Simulation summary

CdO [R3m, no. 160] / r2SCAN+SOC (remark: The undoped crystal's own electrons and holes change the coefficient by 10 μV/K or more up to 10¹⁹ per cm³ at 300 K, up to 10²⁰ at 600 K and up to 10²⁰ at 900 K, and the second set's often at heavier doping and lower temperature too. Those values, of which some even have their sign reversed, hang on the gap, and on giving electrons and holes the same relaxation time. r2SCAN usually makes a gap too narrow. HSE06 gives these bands a gap of 1.05 eV) / ratio of a-axis electrical conductivity to relaxation time at 300 K without doping: 0.22 ×10¹⁸ per Ω m s / ratio of a-axis electrical conductivity to relaxation time at 600 K without doping: 1.2 ×10¹⁸ per Ω m s / ratio of a-axis electrical conductivity to relaxation time at 900 K without doping: 2.8 ×10¹⁸ per Ω m s / intrinsic σ/τ along c at 600 K: 1.0 ×10¹⁸ per Ω m s / intrinsic σ/τ along c at 900 K: 2.4 ×10¹⁸ per Ω m s
Zr2Hf3Sc [P-62m, no. 189] / MACE-MPA-0 (machine-learned potential) / bulk modulus K: 99 GPa
TaNpCe2N6 [P2_1/c, no. 14] / DFT-r2SCAN / electric field gradient Vzz at Ta: 10.5 ×10²¹ V/m² / EFG asymmetry (Ta): 0.91 / magnitude of the Ta quadrupole coupling constant: 802 MHz / highest-frequency Ta NQR line: 157 MHz
Ga4Co2RuY [R-3m, no. 166], (10-10) surface plane, 4.7 Å film / DFT-PBEsol / electronic DOS in a window of about ±0.2 eV centered on the Fermi energy: 0.777 states/eV per atom / spin polarisation near the Fermi level: -10.79 % / maximum local spin moment: 1.157 μB
Al8RhRu3 [Immm, no. 71] / DFT-r2SCAN / electronic DOS in a window of about ±0.4 eV centered on the Fermi energy: 0.309 states/eV per atom / mixing enthalpy with respect to I4/mmm RuAl2 and I4/mmm RhAl2: 18.46 meV atom⁻¹
CrMoY2C3 [Cm, no. 8] / DFT-r2SCAN / site-projected magnetic moment of Cr: 0.87 μB
UMn2Na3S6 [C2/m, no. 12] / DFT-r2SCAN / me* at 9° from [101]: 5.9 m_e / effective electron mass in the b direction: 10 m_e / me* at 5° from [10−1]: 14 m_e
FeCaAsF [P4/nmm, no. 129], at 600 K / DFT-r2SCAN / v_median of heat carriers along the axis of largest κ: 1.8 km s⁻¹ / median lifetime of the phonons responsible for heat conduction along the easiest heat-flow direction: 3.3 ps